rhombohedral AlBiO3, +1.6% equibiaxial strain in (11-20)
functional: LDA
computed smallest direct gap: 2.949 eV

Ge5SSeTe3 (Cm)
functional: HISS+SOC
computed smallest direct gap: 1.239 eV

ordered Mg0.5Cd0.5Se (Cm)
functional: LDA
computed smallest direct gap: 1.380 eV

carbon dioxide (P42/mnm), under 1 GPa
functional: GW (G₀W₀@r²SCAN)
computed smallest direct gap: 11.27 eV

BeCd2SeTe2 (Imm2), on the lattice of BeZn2SeTe2
functional: HSE06
computed smallest direct gap: 2.107 eV

C3H12AlN (R3m), at 3 GPa
functional: HISS
computed smallest direct gap: 7.428 eV

greenockite (cadmium sulfide), uniaxial strain ∥ [11-20]: -2%
functional: RS-DDH
computed smallest direct gap: 2.222 eV
expt.: unstrained CdS (hexagonal, P63mc): band gap 2.42 eV

molybdenum disulfide (P-6m2), under 2 GPa
functional: AK13
computed smallest direct gap: 1.698 eV